Simulation summary

Within GGA-PBEsol, aluminium arsenide (P42/mnm) (remark: doubtful) is found to have a mean Grüneisen parameter at 300 K of 0.385. Experiment gives AlAs (F-43m) a Grüneisen parameter of 0.66 (high-temperature value, thermal expansion).